Simulation summary

Formula & Space group & Functional & Remark & Magnetic moment [μB/formula unit] \\
\hline
In$_2$FeLi$_3$O$_6$ & C2/m & r2SCAN+U & - & 0.00 \\
NaCuO & Cmme & HSE06 & - & 0.00 \\
Gd2Co2Si5Ge & Amm2 & HSE03 & another spin order may be lower & 13.95 \\
ZrHfCr$_2$N$_4$ & P2/m & WC & another spin order may be lower & 4.05 \\
CoNi2Ir8 & C2/m & r2SCAN & - & 0.00 \\
Cd$_3$MgO$_4$ & P$\bar{4}$3m & r2SCAN & - & 0.00 \\
NiAu$_2$Sr$_2$O$_2$Se$_2$ & I4/mmm & MS-PBEl & another spin order may be lower & 1.34 \\
Au$_2$SrP$_4$ & Fddd & r2SCAN & - & 0.00 \\
Co$_2$SrO$_3$ & Cmmm & PBEsol & doubtful; another spin order may be lower & 2.82 \\
AlMgPS & P3m1 & HSE06 & - & 0.00 \\
Ba4MoWCr2O12 & I4/mmm & LDA & not the ground state & 4.15 \\
AgAsI2F6 & P2/m & r2SCAN & - & 0.00 \\
magnesium indium telluride & I$\bar{4}$ & rev-vdW-DF2 & - & 0.00 \\
Au$_{15}$Cu$_{30}$Rb$_{14}$ & P4/mmm & r2SCAN & - & 0.00 \\
RhCa$_3$C$_4$ & Immm & r2SCAN & - & 0.00 \\
LiNpO$_6$As & P$\bar{1}$ & r2SCAN+U & - & 1.00 \\
BaLa2S4 & I-42d & r2SCAN & - & 0.00 \\
NiPtFeMn & Pmmm & PBE & not the ground state & 5.48 \\
Bi$_{10}$Te$_3$ & R$\bar{3}$m & r2SCAN+D4 & - & 0.00 \\
CoBaO$_2$ & P3$_1$21 & vdW-DF2 & other calculations of this phase find no net moment & 3.0 \\
strontium cobaltite & Cmcm & r2SCAN+U & - & 0.00 \\
Ta$_2$CSe & P3m1 & r2SCAN & - & 0.00 \\
CsCu3S2 & P-3m1 & r2SCAN+rVV10 & - & 0.00 \\
RuZn$_3$Tl$_2$F$_{12}$ & R$\bar{3}$m & r2SCAN & - & 2.00 \\